Computed values

At the r2SCAN+rVV10 level, amorphous Sb15Se54S31 (remark: a learned potential made the glass; this method failed its lab check; its conductivities tend to be low) shows a thermal conductivity at 600 K from Allen-Feldman theory of 0.140 W/mK. At the MACE-MPA-0 (machine-learned potential) level, Rb₂TaCl₃F (Immm, #71) (remark: doubtful: it relaxed to a cell whose proportions differ from the given one's by over 8%) shows a V/N of 27.0 A^3/atom. At the r2SCAN+rVV10 with HSE06 band edges level, the tetragonal In₂S₃(001)/tetragonal Cu₂ZnGeS₄(001) heterojunction shows an Ev(In₂S₃) - Ev(Cu₂ZnGeS₄) of -1.23 eV and an Ec(In₂S₃) - Ec(Cu₂ZnGeS₄) of -0.96 eV. At the WC level, TiMoN (P4/nmm, #129) shows a calculated bandgap of 0.00 eV.